Calculations on Sc4NiPt2 [R-3m] with r²SCAN yield a cell volume V (hexagonal axes) of 397.9 Å³, a number of formula units Z of 3 and a volume per atom of 18.95 Å³.

Calculations on SnCuO2 [Cm] with DFT-LDA yield a cell volume V of 219.6 Å³, a number of atoms in the cell of 16 and a volume per atom of 13.73 Å³.

With PET-OMAD-S (machine-learned potential), we obtain for Mg2InBi [Pmmn] a cell volume V (Z = 2) of 196.7 Å³.

With SCAN, we obtain for PtCuAl2 [P3m1] a cell volume V of 57.76 Å³ and a number of formula units Z of 1.

Calculations on CuI [Cm] with vdW-DF-cx yield a cell volume V of 631.4 Å³, a number of formula units Z of 12 and a volume per atom of 26.31 Å³.

Calculations on KTaN2 [P4/nmm] with r2SCAN+rVV10 yield a cell volume V (Z = 2) of 133.9 Å³.

Calculations on RaSrV4N8 [P-31m] with r²SCAN yield a cell volume V of 209.3 Å³ and a number of atoms in the cell of 14.

With HSE12, we obtain for CaLaSi2 [Amm2] a cell volume V of 196.5 Å³ and a number of formula units Z of 2.

Calculations on SnTaS2 [P63/mmc] with r²SCAN yield a cell volume V of 168.2 Å³, a number of atoms in the cell of 8 and a volume per atom of 21.03 Å³.

With r2SCAN+rVV10, we obtain for CsPaSe3 [Pm-3m] a cell volume V (5 atoms) of 165.9 Å³.

With r²SCAN, we obtain for PrH3 [Pnma] a cell volume V (Z = 4) of 168.3 Å³.

With MACE-MPA-0 (machine-learned potential), we obtain for SrNiSn3 [I4mm] a cell volume V (10 atoms) of 252.9 Å³ and a volume per atom of 25.29 Å³.